DFT results

When interstitial hydrogen in AlVO<sub>4</sub> (C2/m) is calculated with HSE06, the transition level above valence band (+1/0) is 2.31 eV and the transition level below conduction band (+1/0) is 1.56 eV. When neodymium incorporated on the germanium sublattice in ordered GeSe<sub>0.5</sub>S<sub>0.5</sub> (Pmc2<sub>1</sub>) (2a (0, 0.11, 0)) is calculated with r2SCAN+rVV10 with HSE06 band edges (remark: 4f levels left out), the transition level above valence band (+1/-1) is 1.10 eV and the transition level below conduction band (+1/-1) is 0.46 eV. When nitrogen incorporated on the sulfur sublattice in ordered CdTe<sub>0.75</sub>S<sub>0.25</sub> (Pmn2<sub>1</sub>) is calculated with r2SCAN+rVV10 with HSE06 band edges, the transition level above valence band (0/-1) is 0.07 eV and the transition level below conduction band (0/-1) is 1.56 eV. We ran r2SCAN with HSE06 band edges on fluorine incorporated on the sulfur sublattice in wurtz-stannite Li<sub>2</sub>CdSiS<sub>4</sub> (at (0.22, 0.83, 0.88) on the 4b Wyckoff position) and found that its transition level above valence band (+1/-1) is 2.65 eV and its transition level below conduction band (+1/-1) is 1.21 eV. We ran r2SCAN with HSE06 band edges on a titanium vacancy in tetragonal Mg<sub>2</sub>TiO<sub>4</sub> (remark: further charges may be stable) and found that its transition level above valence band (-2/-3) is 2.60 eV, its transition level below conduction band (-2/-3) is 2.63 eV, its transition level above valence band (-3/-4) is 3.33 eV and its transition level below conduction band (-3/-4) is 1.90 eV. When phosphorus incorporated on the silicon sublattice in wurtz-kesterite Ag<sub>2</sub>ZnSiS<sub>4</sub> is calculated with HSE06 (remark: further charges may be stable), the transition level above valence band (+1/-1) is 2.29 eV and the transition level below conduction band (+1/-1) is 0.66 eV. When interstitial Al in InAlP2 (P-4m2) is calculated with r2SCAN with HSE06 band edges (remark: further charges may be stable), the transition level above valence band (+3/+2) is 1.04 eV, the transition level below conduction band (+3/+2) is 1.23 eV, the transition level above valence band (+2/+1) is 1.43 eV, the transition level below conduction band (+2/+1) is 0.84 eV, the transition level above valence band (+1/-1) is 2.03 eV and the transition level below conduction band (+1/-1) is 0.24 eV. When a hafnium vacancy in HfSiO<sub>4</sub> (I4<sub>1</sub>/amd) is calculated with HSE06, the transition level above valence band (0/-2) is 1.76 eV and the transition level below conduction band (0/-2) is 5.48 eV. We ran r2SCAN+rVV10 with HSE06 band edges on oxygen incorporated on the antimony sublattice in Sr<sub>2</sub>MgSb<sub>2</sub> (Cmc2<sub>1</sub>) (4a (0, 0.17, 0.74)) and found that its transition level above valence band (+1/0) is 0.98 eV, its transition level below conduction band (+1/0) is 0.39 eV, its transition level above valence band (0/-1) is 1.29 eV and its transition level below conduction band (0/-1) is 0.07 eV. When Ca on Ge's site in CaGe2O5 (P-1) (site 1a at 0 0 0) is calculated with HSE06, the transition level above valence band (+1/-1) is 0.56 eV, the transition level below conduction band (+1/-1) is 4.06 eV, the transition level above valence band (-1/-2) is 1.66 eV and the transition level below conduction band (-1/-2) is 2.96 eV. We ran r2SCAN with HSE06 band edges on fluorine incorporated on the selenium sublattice in ordered Mg<sub>0.4</sub>Zn<sub>0.6</sub>Se<sub>0.2</sub>S<sub>0.8</sub> (I-4m2) and found that its transition level above valence band (+1/0) is 2.56 eV, its transition level below conduction band (+1/0) is 0.97 eV, its transition level above valence band (0/-1) is 3.21 eV and its transition level below conduction band (0/-1) is 0.32 eV. We ran HSE06 on interstitial H in MgO (Fm-3m) and found that its transition level above valence band (+1/-1) is 4.84 eV and its transition level below conduction band (+1/-1) is 1.70 eV. When carbon incorporated on the arsenic sublattice in alpha-BaZn<sub>2</sub>As<sub>2</sub> (Pnma) (on the 4c site with fractional coordinates (0.35, 0.25, 0.04)) is calculated with r2SCAN with HSE06 band edges, the transition level above valence band (0/-1) is 0.01 eV and the transition level below conduction band (0/-1) is 0.77 eV. When Ca vacancy in antiperovskite Ca3BiN (Pm-3m) is calculated with r2SCAN with HSE06 band edges, the transition level above valence band (0/-1) is 0.01 eV, the transition level below conduction band (0/-1) is 1.04 eV, the transition level above valence band (-1/-2) is 0.03 eV and the transition level below conduction band (-1/-2) is 1.03 eV. When oxygen incorporated on the phosphorus sublattice in chalcopyrite MgSnP<sub>2</sub> is calculated with r2SCAN with HSE06 band edges, the transition level above valence band (+1/0) is 0.71 eV, the transition level below conduction band (+1/0) is 1.39 eV, the transition level above valence band (0/-1) is 1.22 eV and the transition level below conduction band (0/-1) is 0.87 eV. When palladium incorporated on the indium site in amorphous In<sub>40</sub>O<sub>60</sub> (averaged over sites) is calculated with HSE06 (remark: this method failed its lab check; a learned potential made the glass; often metastable), the transition level above valence band (-1/-2) is 3.20 eV and the transition level below conduction band (-1/-2) is -1.10 eV. We ran DD-RSH-CAM on a nitrogen-on-indium antisite in ordered In<sub>0.25</sub>Ga<sub>0.75</sub>N (P3m1) and found that its transition level above valence band (+2/+1) is 0.65 eV, its transition level below conduction band (+2/+1) is 1.44 eV, its transition level above valence band (+1/0) is 1.76 eV and its transition level below conduction band (+1/0) is 0.33 eV. We ran HSE06 on a Ce_In center in a-InGaZnO4 (mean over sites) (remark: this method failed its lab check; a learned potential made the glass) and found that its transition level above valence band (+1/0) is 2.24 eV and its transition level below conduction band (+1/0) is 0.43 eV. We ran r²SCAN on chlorine incorporated on the oxygen sublattice neighboring chlorine incorporated on the oxygen sublattice in alpha-Al<sub>2</sub>O<sub>3</sub> (remark: at or just beyond a band edge in HSE06) and found that its transition level above valence band (0/-1) is 7.48 eV. We ran DD-RSH-CAM on N vacancy in C6H4N4O3Zn (P21/c) (site 4e at 0.36 0.02 0.89) (remark: further charges may be stable) and found that its transition level above valence band (+1/0) is 4.42 eV and its transition level below conduction band (+1/0) is 1.59 eV. We ran r2SCAN with HSE06 band edges on a native silicon interstitial in chalcopyrite-type BeSiP<sub>2</sub> (remark: further charges may be stable) and found that its transition level above valence band (+2/0) is 1.26 eV, its transition level below conduction band (+2/0) is 0.61 eV, its transition level above valence band (0/-2) is 1.76 eV and its transition level below conduction band (0/-2) is 0.11 eV. When fluorine incorporated on the oxygen sublattice neighboring an oxygen vacancy in cubic Y<sub>2</sub>O<sub>3</sub> is calculated with r²SCAN (remark: at or just beyond a band edge in HSE06), the transition level above valence band (-2/-3) is 4.96 eV. We ran r²SCAN on phosphorus incorporated on the silicon sublattice neighboring phosphorus incorporated on the silicon sublattice in sinoite (Si<sub>2</sub>N<sub>2</sub>O) and found that its transition level above valence band (+2/0) is 2.60 eV and its transition level above valence band (0/-2) is 4.77 eV. We ran r2SCAN+rVV10 with HSE06 band edges on Mg on Al's site in defect chalcopyrite CdAl2Te4 (I-4) (site 2c at 0 0.5 0.25) (remark: further charges may be stable) and found that its transition level above valence band (0/-1) is 0.43 eV and its transition level below conduction band (0/-1) is 2.14 eV. We ran r2SCAN with HSE06 band edges on Ti on Ta's site in HoTaO4 (C2/c) (remark: 4f levels left out) and found that its transition level above valence band (0/-1) is 1.11 eV, its transition level below conduction band (0/-1) is 4.61 eV, its transition level above valence band (-1/-2) is 5.19 eV and its transition level below conduction band (-1/-2) is 0.53 eV. When silicon incorporated on the boron sublattice in Ba<sub>3</sub>Al(BO<sub>3</sub>)<sub>3</sub> (R-3) is calculated with r2SCAN with HSE06 band edges, the transition level above valence band (+1/-1) is 4.86 eV and the transition level below conduction band (+1/-1) is 1.49 eV. We ran r2SCAN+rVV10 with HSE06 band edges on magnesium incorporated on the lanthanum sublattice in CaLaAgTe<sub>3</sub> (P2<sub>1</sub>/m) and found that its transition level above valence band (0/-1) is 0.03 eV and its transition level below conduction band (0/-1) is 1.22 eV. When cobalt incorporated on the magnesium sublattice in ordered Mg<sub>0.75</sub>Hg<sub>0.25</sub>S (Pmn2<sub>1</sub>) (2a (0, 0.17, 0)) is calculated with HSE06, the transition level above valence band (+1/0) is 0.20 eV and the transition level below conduction band (+1/0) is 3.02 eV. We ran HSE06 on an antimony vacancy in SrZn<sub>2</sub>Sb<sub>2</sub> (P-3m1) (remark: further charges may be stable) and found that its transition level above valence band (+1/0) is 0.38 eV and its transition level below conduction band (+1/0) is 0.00 eV. When a native silver interstitial in β-AgAlO<sub>2</sub> is calculated with HSE06, the transition level above valence band (+1/0) is 2.32 eV and the transition level below conduction band (+1/0) is 0.07 eV. We ran r2SCAN with HSE06 band edges on In on Cu's site in CuIn2PS2 (I-4m2) (remark: further charges may be stable) and found that its transition level above valence band (+2/+1) is 0.93 eV, its transition level below conduction band (+2/+1) is 0.04 eV, its transition level above valence band (+1/0) is 0.97 eV and its transition level below conduction band (+1/0) is 0.01 eV. When a phosphorus-on-aluminum antisite in ordered Ga<sub>0.875</sub>Al<sub>0.125</sub>P (F-43m) is calculated with r2SCAN with HSE06 band edges, the transition level above valence band (+2/+1) is 1.01 eV, the transition level below conduction band (+2/+1) is 1.26 eV, the transition level above valence band (+1/0) is 1.34 eV, the transition level below conduction band (+1/0) is 0.93 eV, the transition level above valence band (0/-1) is 1.97 eV and the transition level below conduction band (0/-1) is 0.30 eV.